DFT results

Pb substituting for Ag (site 1 of 2) in CoAg (P3m1) (1 in 18) was studied in PBEsol+DMFT, where its maximum PM-phase persistent d-shell moment equals 1.757 Bohr magnetons and its largest instantaneous d-shell magnetic moment equals 1.940 Bohr magnetons.

Within PBEsol+DMFT, RuCo2GeSi2 (Amm2) (+2% uniaxial strain along [001]) is found to have a maximum PM-phase persistent d-shell moment of 0.313 Bohr magnetons, a largest instantaneous d-shell magnetic moment of 1.398 Bohr magnetons and a quasiparticle mass renormalization of 1.449.

Within PBEsol+DMFT, FeCo2Zn intermetallic (Fm-3m) is found to have a maximum PM-phase persistent d-shell moment of 2.477 Bohr magnetons and a largest instantaneous d-shell magnetic moment of 2.703 Bohr magnetons.

Fe3Si (Fm-3m) was studied in PBEsol+DMFT, where its maximum PM-phase persistent d-shell moment equals 2.301 Bohr magnetons and its largest instantaneous d-shell magnetic moment equals 2.579 Bohr magnetons.

Within PBEsol+DMFT, Nb2Co intermetallic (P-3m1) ((0001) in-plane biaxial strain of -3%) is found to have a maximum PM-phase persistent d-shell moment of 0.579 Bohr magnetons, a largest instantaneous d-shell magnetic moment of 1.747 Bohr magnetons and a quasiparticle mass renormalization of 1.697.

Within PBEsol+DMFT, the strontium palladium platinum oxide SrPdPt2O6 (Cmmm) is found to have a maximum PM-phase persistent d-shell moment of 0.000 Bohr magnetons and a largest instantaneous d-shell magnetic moment of 0.847 Bohr magnetons.

Within PBEsol+DMFT, the lanthanum iron manganese silicide LaFeMnSi2 (I-4m2) is found to have a maximum PM-phase persistent d-shell moment of 2.526 Bohr magnetons and a largest instantaneous d-shell magnetic moment of 2.973 Bohr magnetons.

Within PBEsol+DMFT, the (101) surface of Pd5Ni (P4/mmm) (5.3 Å film) is found to have a maximum PM-phase persistent d-shell moment of 0.841 Bohr magnetons and a largest instantaneous d-shell magnetic moment of 1.056 Bohr magnetons.